{"formula": "WNbCSi", "sg": "R3m", "xc": "GGA-PBE", "unit cell volume (hexagonal axes, Z = 3) [Å³]": 164.3}
{"formula": "intermetallic Zr2V3Al", "sg": "R-3m", "xc": "r²SCAN", "unit cell volume (hexagonal axes) [Å³]": 303.9, "number of atoms in the cell": 18, "volume per atom [Å³]": 16.88}
{"formula": "potassium trifluorostannate(II)", "sg": "P-1", "xc": "r²SCAN", "unit cell volume [Å³]": 746.0, "number of formula units Z": 8}
{"formula": "intermetallic Ba2NiZn", "sg": "R3m", "xc": "r2SCAN+rVV10", "unit cell volume (hexagonal axes) [Å³]": 417.1, "number of atoms in the cell": 12}
{"formula": "intermetallic V7Cu", "sg": "I4/mmm", "xc": "r²SCAN", "unit cell volume (16 atoms) [Å³]": 208.7, "volume per atom [Å³]": 13.04}
{"formula": "β-hafnium nitride iodide", "xc": "r2SCAN+rVV10", "unit cell volume (hexagonal axes, 18 atoms) [Å³]": 371.3}
{"formula": "intermetallic VPd3", "sg": "Pm-3m", "xc": "SCAN", "remark": "not the ground state", "unit cell volume [Å³]": 57.95, "number of atoms in the cell": 4}
{"formula": "intermetallic Nb3V5Pd", "sg": "Imm2", "xc": "PET-OMat-S (machine-learned potential)", "unit cell volume [Å³]": 276.4, "number of formula units Z": 2}
{"formula": "lithium strontium tin oxide Li2SrSnO4", "sg": "I-42m", "xc": "r²SCAN", "unit cell volume [Å³]": 203.0, "number of atoms in the cell": 16}
{"formula": "magnesium silver vanadium fluoride MgAg2VF7", "sg": "Imma", "xc": "PBE+U", "unit cell volume [Å³]": 612.9, "number of atoms in the cell": 44}
{"formula": "intermetallic Ti4Mo", "sg": "C2/m", "xc": "r²SCAN", "unit cell volume [Å³]": 167.0, "number of formula units Z": 2}
{"formula": "strontium tin zirconium oxide Sr2SnZr3O9", "sg": "P4/mmm", "xc": "MACE-MPA-0 (machine-learned potential)", "unit cell volume (15 atoms) [Å³]": 221.2}
{"formula": "ditantalum silicide", "sg": "I4/mmm", "xc": "SOGGA", "unit cell volume (Z = 2) [Å³]": 96.49}
{"formula": "intermetallic Ti4PdCo", "sg": "P2/m", "xc": "r²SCAN", "unit cell volume (Z = 1) [Å³]": 90.58}
{"formula": "niobium vanadium gold nitride Nb2VAuN", "sg": "P4/mmm", "xc": "r²SCAN", "unit cell volume (Z = 1) [Å³]": 72.50}
{"formula": "AsCl2Sr2Tl", "sg": "P-6m2", "xc": "GGA-PBEsol", "unit cell volume (Z = 1) [Å³]": 186.5}
{"formula": "vanadium gold aluminum carbide V4AuAlC2", "sg": "P-6m2", "xc": "MACE-MPA-0 (machine-learned potential)", "unit cell volume [Å³]": 99.33, "number of formula units Z": 1}
{"formula": "Cu2W4O13", "sg": "P-1", "xc": "r²SCAN", "unit cell volume (Z = 1) [Å³]": 278.2}
{"formula": "beta-acetonitrile (C2H3N)", "sg": "Cmc21", "xc": "CHGNet 0.3.0+D3(BJ) (machine-learned potential)", "unit cell volume (24 atoms) [Å³]": 236.8}
{"formula": "sodium uranium oxide Na4UO5", "sg": "I4/m", "xc": "r2SCAN+D4", "unit cell volume [Å³]": 257.0, "number of atoms in the cell": 20}
{"formula": "intermetallic TaMnRh2", "sg": "P4/mmm", "xc": "HSE", "remark": "doubtful: it relaxed to a cell whose proportions differ from the given one's by over 8%", "unit cell volume [Å³]": 59.45, "number of atoms in the cell": 4}
{"formula": "Ga3N2As", "sg": "Imm2", "xc": "HSE", "unit cell volume [Å³]": 173.7, "number of formula units Z": 2}
{"formula": "Bi2Se6Te", "sg": "Pnma", "xc": "r2SCAN+rVV10", "unit cell volume (Z = 4) [Å³]": 1030}
{"formula": "BaPdTe", "sg": "Fdd2", "xc": "r²SCAN", "unit cell volume [Å³]": 710.1, "number of atoms in the cell": 24}
{"formula": "lithium tetraiodoindate", "sg": "R3", "xc": "GGA-PBE", "unit cell volume (hexagonal axes, 54 atoms) [Å³]": 2959}
{"formula": "hafnium zirconium titanium telluride HfZrTiTe6", "sg": "P3m1", "xc": "rVV10", "unit cell volume [Å³]": 271.5, "number of formula units Z": 1}
{"formula": "calcium zirconium oxide Ca2Zr7O16", "sg": "Cm", "xc": "r²SCAN", "unit cell volume [Å³]": 658.5, "number of atoms in the cell": 50}
{"formula": "Ag3Sc3Se2Te4", "sg": "C2/m", "xc": "r²SCAN", "unit cell volume (24 atoms) [Å³]": 599.7}
{"formula": "calcium tin phosphide CaSnP", "sg": "P4/nmm", "xc": "r2SCAN+rVV10", "unit cell volume (Z = 2) [Å³]": 152.0, "volume per atom [Å³]": 25.33}
{"formula": "Cu4GeP10", "sg": "R3m", "xc": "MACE-MPA-0 (machine-learned potential)", "unit cell volume (hexagonal axes) [Å³]": 779.4, "number of formula units Z": 3}
{"formula": "bismuth selenoiodide", "sg": "Pnma", "xc": "PBE+D3(BJ)", "unit cell volume (12 atoms) [Å³]": 382.9}
{"formula": "lanthanum copper gallium antimonide La2CuGaSb", "sg": "P4/mmm", "xc": "r²SCAN", "unit cell volume (Z = 1) [Å³]": 140.3, "volume per atom [Å³]": 28.06}